First-principles data

## K3(SeO4)F (#140), Cl on the O site, in the growth that favours it most
r2SCAN with HSE06 band edges results
defect formation enthalpy with the Fermi energy at midgap: 2.58 eV

## CdSnAsP (#160)
r2SCAN+rVV10 results
remark: metallic, and in good metals electrons carry most of the heat
ratio of bulk modulus to shear modulus: 2.48
longitudinal speed of sound: 4.12 km s⁻¹
S-wave velocity V_S: 2.11 km s⁻¹
average sound velocity: 2.36 km s⁻¹
θ_D: 235 K
minimum lattice thermal conductivity: 0.52 W/mK